{"formula": "orthorhombic ScAlN₂", "sg": "Pmc2₁", "case": "holes in the valence band", "xc": "r2SCAN+SOC", "highest power factor over relaxation time (with a coefficient of at least 100 microvolt per K, 300 K) [×10¹⁰ W/(m K² s)]": 7.3}
{"formula": "tetragonal Ca₂HfTiO₆", "sg": "I4/m", "case": "at 1.5 GPa", "xc": "PET-MAD-S 1.6+D3(BJ) (machine-learned potential)", "volume [Å³ per atom]": 11.8}
{"formula": "ThIr2Si2", "sg": "P4/nmm", "xc": "r2SCAN", "remark": "metallic, and in good metals electrons carry most of the heat", "electronic thermal conductivity by Wiedemann Franz at 300 K [W/(m K)]": 13, "bulk over shear modulus": 2.22, "longitudinal sound speed [km/s]": 5.03, "transverse sound speed [km/s]": 2.67, "mean sound speed [km/s]": 2.98, "Debye temperature [K]": 343, "minimum lattice thermal conductivity [W/(m K)]": 0.86}
{"formula": "alpha-quartz SiO2", "sg": "P3221", "case": "Mg on Si's site next to N on O's site", "xc": "HSE06", "remark": "Mg_Si–N_O can rearrange into a lower defect; shallow levels aren't counted", "highest stable charge [e]": 2}